Computed values

We ran r²SCAN+SOC on ScWN3 (R3c) and found that its intrinsic σ/τ at 900 K is 0.00082 ×10¹⁸ per Ω m s.
When defect chalcopyrite mercury gallium selenide is calculated with r²SCAN+SOC, the intrinsic σ/τ at 900 K is 0.0014 ×10¹⁸ per Ω m s.
We ran HSE06+SOC on BaCaAs2 (P-6m2) and found that its a-axis electrical conductivity per relaxation time σ/τ of the undoped material at 300 K is 0.00014 ×10¹⁸ per Ω m s, its a-axis electrical conductivity per relaxation time σ/τ of the undoped material at 600 K is 0.026 ×10¹⁸ per Ω m s, its a-axis electrical conductivity per relaxation time σ/τ of the undoped material at 900 K is 0.19 ×10¹⁸ per Ω m s, its undoped electrical conductivity over relaxation time along the c axis at 300 K is 0.00062 ×10¹⁸ per Ω m s, its undoped electrical conductivity over relaxation time along the c axis at 600 K is 0.12 ×10¹⁸ per Ω m s and its undoped electrical conductivity over relaxation time along the c axis at 900 K is 0.96 ×10¹⁸ per Ω m s.
When Ag2ZnSnTe3S (Cm) is calculated with HSE06+SOC, the smallest eigenvalue of the σ/τ tensor at zero doping and 300 K is 0.00027 ×10¹⁸ per Ω m s, the smallest eigenvalue of the σ/τ tensor at zero doping and 600 K is 0.040 ×10¹⁸ per Ω m s and the smallest eigenvalue of the σ/τ tensor at zero doping and 900 K is 0.29 ×10¹⁸ per Ω m s.
We ran HSE06+SOC on AuYSrTe<sub>3</sub> (No. 11) and found that its σ/τ (undoped, best-conducting axis, 600 K) is 0.0025 ×10¹⁸ per Ω m s, its σ/τ (undoped, best-conducting axis, 900 K) is 0.059 ×10¹⁸ per Ω m s, its undoped electrical conductivity normalised by relaxation time τ (second principal axis, 600 K) is 0.0016 ×10¹⁸ per Ω m s, its undoped electrical conductivity normalised by relaxation time τ (second principal axis, 900 K) is 0.039 ×10¹⁸ per Ω m s, its smallest eigenvalue of the σ/τ tensor at zero doping and 600 K is 0.00048 ×10¹⁸ per Ω m s and its smallest eigenvalue of the σ/τ tensor at zero doping and 900 K is 0.011 ×10¹⁸ per Ω m s.
When Ga<sub>2</sub>CuAsTe<sub>2</sub> (No. 119) is calculated with r²SCAN+SOC (remark: The undoped crystal's own electrons and holes change the coefficient by 10 μV/K or more up to 10¹⁹ per cm³ at 600 K and up to 10¹⁹ at 900 K, and the second set's often at heavier doping and lower temperature too. Those values, of which some even have their sign reversed, hang on the gap, and on giving electrons and holes the same relaxation time. r2SCAN usually makes a gap too narrow. HSE06 gives these bands a gap of 0.77 eV), the a-axis electrical conductivity per relaxation time σ/τ of the undoped material at 300 K is 0.0029 ×10¹⁸ per Ω m s, the a-axis electrical conductivity per relaxation time σ/τ of the undoped material at 600 K is 0.15 ×10¹⁸ per Ω m s, the a-axis electrical conductivity per relaxation time σ/τ of the undoped material at 900 K is 0.97 ×10¹⁸ per Ω m s, the undoped electrical conductivity over relaxation time along the c axis at 600 K is 0.12 ×10¹⁸ per Ω m s and the undoped electrical conductivity over relaxation time along the c axis at 900 K is 0.71 ×10¹⁸ per Ω m s.
We ran r²SCAN+SOC on RhCaF<sub>5</sub> (No. 15) (remark: The undoped crystal's own electrons and holes change the coefficient by 10 μV/K or more up to 10¹⁹ per cm³ at 900 K, and the second set's often at heavier doping and lower temperature too. Those values, of which some even have their sign reversed, hang on the gap, and on giving electrons and holes the same relaxation time. r2SCAN usually makes a gap too narrow. HSE06 gives these bands a gap of 3.11 eV; The holes are so heavy that they may hop rather than move in bands, which the calculation assumes) and found that its σ/τ (undoped, best-conducting axis, 600 K) is 0.00036 ×10¹⁸ per Ω m s, its σ/τ (undoped, best-conducting axis, 900 K) is 0.033 ×10¹⁸ per Ω m s, its undoped electrical conductivity normalised by relaxation time τ (second principal axis, 600 K) is 1.5e-05 ×10¹⁸ per Ω m s, its undoped electrical conductivity normalised by relaxation time τ (second principal axis, 900 K) is 0.0011 ×10¹⁸ per Ω m s, its smallest eigenvalue of the σ/τ tensor at zero doping and 600 K is 6.8e-06 ×10¹⁸ per Ω m s and its smallest eigenvalue of the σ/τ tensor at zero doping and 900 K is 0.00052 ×10¹⁸ per Ω m s.
We ran HSE06+SOC on Cd<sub>2</sub>Ba<sub>2</sub>As<sub>3</sub> (No. 12) and found that its intrinsic σ/τ at 600 K is 0.011 ×10¹⁸ per Ω m s and its intrinsic σ/τ at 900 K is 0.15 ×10¹⁸ per Ω m s.
We ran r²SCAN+SOC on ScB2C2 (Pbam) (remark: The undoped crystal's own electrons and holes change the coefficient by 10 μV/K or more up to 10²¹ per cm³ at 300 K, up to 10²¹ at 600 K and up to 10²¹ at 900 K, and the second set's often at heavier doping and lower temperature too. Those values, of which some even have their sign reversed, hang on the overlap, and on giving electrons and holes the same relaxation time. r2SCAN can close a real gap) and found that its undoped electrical conductivity over relaxation time along the c axis at 300 K is 630 ×10¹⁸ per Ω m s, its undoped electrical conductivity over relaxation time along the c axis at 600 K is 620 ×10¹⁸ per Ω m s and its undoped electrical conductivity over relaxation time along the c axis at 900 K is 620 ×10¹⁸ per Ω m s.
When Bi<sub>2</sub>Ba<sub>4</sub>O (No. 11) is calculated with r²SCAN+SOC (remark: The undoped crystal's own electrons and holes change the coefficient by 10 μV/K or more up to 10¹⁸ per cm³ at 600 K and up to 10¹⁹ at 900 K, and the second set's often at heavier doping and lower temperature too. Those values hang on the gap, and on giving electrons and holes the same relaxation time. r2SCAN usually makes a gap too narrow. HSE06 gives these bands a gap of 0.61 eV), the intrinsic σ/τ at 300 K is 6.1e-06 ×10¹⁸ per Ω m s, the intrinsic σ/τ at 600 K is 0.0079 ×10¹⁸ per Ω m s and the intrinsic σ/τ at 900 K is 0.11 ×10¹⁸ per Ω m s.
When Sc<sub>2</sub>Te<sub>3</sub> (scandium(III) telluride) (No. 11) is calculated with HSE06+SOC, the smallest eigenvalue of the σ/τ tensor at zero doping and 300 K is 2.9e-05 ×10¹⁸ per Ω m s, the smallest eigenvalue of the σ/τ tensor at zero doping and 600 K is 0.023 ×10¹⁸ per Ω m s and the smallest eigenvalue of the σ/τ tensor at zero doping and 900 K is 0.26 ×10¹⁸ per Ω m s.
When SnHgAg<sub>2</sub>S<sub>4</sub> (No. 121) is calculated with r²SCAN+SOC (remark: The undoped crystal's own electrons and holes change the coefficient by 10 μV/K or more up to 10¹⁹ per cm³ at 600 K and up to 10²⁰ at 900 K, and the second set's often at heavier doping and lower temperature too. Those values, of which some even have their sign reversed, hang on the gap, and on giving electrons and holes the same relaxation time. r2SCAN usually makes a gap too narrow. HSE06 gives these bands a gap of 0.96 eV), the intrinsic σ/τ at 300 K is 0.0055 ×10¹⁸ per Ω m s, the intrinsic σ/τ at 600 K is 0.25 ×10¹⁸ per Ω m s and the intrinsic σ/τ at 900 K is 1.1 ×10¹⁸ per Ω m s.